Simulation summary

HfSiO₄, Laᵢ diffusion, zircon-type, +3 charge state by DFT (r2SCAN) (remark: this method missed its lab check) → ΔE_m ([0 0 1] direction) 1.91 eV
Na₂Ho₂B₂TeO₁₀ [P2₁/c, no. 14], Na diffusion via vacancies, ion charge: 1, path: the easiest by r2SCAN on a learned potential's paths → migration barrier E_m 0.80 eV
GaP, diffusion of the Zn_Ga-V_Ga complex, -4 charge state by hybrid DFT (HSE06) (remark: The guest and the vacancy have formal charges of one sign, so they may repel, and be kept together only by the definition) → migration energy (E_m) for three-dimensional transport 2.06 eV, highest saddle-point energy for solute jumps 1.65 eV
Ge, Caᵢ diffusion, +2 charge state by DFT (r2SCAN) → migration energy barrier for 3D percolation 1.41 eV
LiTaO₃, Cuᵢ diffusion, rhombohedral, +1 charge state by hybrid DFT (HSE06) (remark: this method missed its lab check) → E_mig (within the (0 0 1) plane) 0.76 eV
La₃CuSiSe₇ [P6₃, no. 173], Cuᵢ diffusion, ion charge: 1, path: the easiest by HSE06 on a learned potential's paths → migration barrier E_m 0.26 eV
BN, Ge migration by the interstitial mechanism, zinc-blende, charge 0 by CCSD(T) embedded in RPA+ (remark: The region's orbitals weren't clearly set apart from the rest in both structures, so the two regions may not be alike; this method missed its lab check) → migration energy barrier for 3D percolation 6.13 eV
AlTiN2 [P4/mmm], N migration by the vacancy mechanism, path: the easiest by r2SCAN on a learned potential's paths → migration barrier E_m 2.62 eV
SiC, Pdᵢ diffusion, 3C, neutral by RPA+ on r2SCAN's orbitals (remark: this method missed its lab check) → migration energy barrier for 3D percolation 1.96 eV
BeO, B migration by the interstitial mechanism, wurtzite, charge -1 by DFT (r2SCAN) (remark: this method missed its lab check) → E_mig (within the (0 0 1) plane) 0.82 eV
TiO₂, Bᵢ diffusion, rutile, +3 charge state by RPA+ on r2SCAN's orbitals (remark: this method missed its lab check) → ΔE_m ([0 0 1] direction) 0.71 eV
In₂O₃, In diffusion via vacancies, bixbyite, -3 charge state by RPA+ on HSE06's orbitals (remark: not checked against measurements) → hopping barrier ΔE_m for the second-shortest site-to-site jump (3.37 Å) 2.13 eV
GeO2 [P42/mnm], Sn migration by the interstitial mechanism, rutile, charge +2 by hybrid DFT (HSE06) (remark: r2SCAN's barrier changed by -0.31 eV from the smaller supercell to the larger, so it may not be converged in the cell's size; In r2SCAN, at the highest saddle, a mostly filled level lies 0.25 eV above the host's conduction edge, so with that method's gap the defect may not hold this charge there) → E_mig within the (0 0 1) plane 3.51 eV
BAs, Oᵢ diffusion, zinc-blende, neutral by RPA+ on HSE06's orbitals (remark: In earlier runs, with structures that HSE06 relaxed itself, its barrier was 2.33 eV, so r2SCAN's may not suit this or the later methods; this method missed its lab check) → migration energy barrier for 3D percolation 2.42 eV
ZnS, Ptᵢ diffusion, zinc-blende, neutral by CCSD(T) embedded in RPA+ (remark: this method missed its lab check) → migration energy barrier for 3D percolation 1.03 eV
In₆IrO₁₂ [R-3, no. 148], In diffusion via vacancies, ion charge: 3, path: the easiest by HSE06 on a learned potential's paths → migration barrier E_m 1.78 eV